First-principles data

## hexagonal Ta₄SiC₂As (space group P6̄m2, #187)
r²SCAN results
NN Ta–C separation: 2.21 Å
NN Ta–Si separation: 2.63 Å
NN Ta–As separation: 2.65 Å

## rhombohedral GeV(BO₃)₂ (space group R3̄, #148)
r²SCAN+U results
n-type DOS effective mass: 1.4 mₑ
electron effective density of states (Nc) at 300 K: 4.4e+19 cm^-3
energy of the next same-spin conduction band above the lowest conduction band: 0.98 eV
hole effective mass m_p*: 21 mₑ
density-of-states mass m_d* for holes: 19 mₑ
effective density of states in the valence band at 300 K: 2.1e+21 cm^-3

## monoclinic Ni₃Rh₈ intermetallic (space group C2/m, #12), (111) surface
r²SCAN results
surface energy γ: 2.5 J m⁻²

## orthorhombic Cd₄MnSe₂Te₃ (space group Imm2, #44)
GGA-PBEsol results
remark: not the ground state
bulk modulus B: 46 GPa

## tetragonal W₂RuPt intermetallic (space group I4/mmm, #139), neutral missing Pt atom (V_Pt), 32-atom cell
r²SCAN+SOC results
average DOS within approximately ±0.4 eV of the Fermi level: 0.537 states/eV per atom

## tetragonal ordered Sn₀.₈Ge₀.₂Te (space group I4, #79)
r²SCAN+rVV10 shifted to the HSE06 gap results
calculated excess of the optical onset over the energy gap: 0.04 eV
photon energy hν at the 10 per micron onset of direct absorption: 0.84 eV
coefficient of direct absorption for 589 nm light: 130 per μm
photovoltaic efficiency limit of a 0.5 μm film from direct optical transitions: 18.3 %

## Cu2Br3F (space group C2/m)
r²SCAN+rVV10 results
mean atomic volume: 22 Å³/atom

## hexagonal Nb₄ZnC₂P (space group P6̄m2, #187)
r²SCAN results
remark: metallic, and in good metals electrons carry most of the heat
electronic thermal conductivity κ_e at 300 K estimated using the Wiedemann-Franz law: 23 W/mK
bulk-to-shear modulus ratio: 1.52
longitudinal wave speed c_L: 6.97 km s⁻¹
S-wave velocity V_S: 4.12 km s⁻¹
average sound velocity: 4.57 km s⁻¹
θ_Debye: 563 K
minimal lattice thermal conductivity (k_min): 1.4 W/mK